Computed values

Within DFT-r2SCAN, Nb₂BiKO₆ [P4mm] is found to have a ΔE_f of -2.3 eV/atom. WSrON₂ [P1] was studied in DFT-r2SCAN, where its ΔE_f equals -1.6 eV/atom. Within r2SCAN+rVV10, NbSn₃Te₅ [P3] is found to have a ΔE_f of -0.3 eV/atom. MnRh₂Si [P4/mmm] was studied in DFT-r2SCAN, where its ΔE_f equals -0.7 eV/atom.